{"compound": "SrCaPd5As2", "space_group": "P4/mmm", "method": "r2SCAN", "K0 [GPa]": 55}
{"compound": "In4Al2PN5", "space_group": "P3m1", "method": "PET-MAD-S 1.6 (machine-learned potential)", "K0 [GPa]": 133}
{"compound": "Zr4CN3", "space_group": "Pmmm", "method": "PBEsol", "K0 [GPa]": 261}
{"compound": "TiVW2", "space_group": "F-43m", "method": "PBEsol", "K0 [GPa]": 231}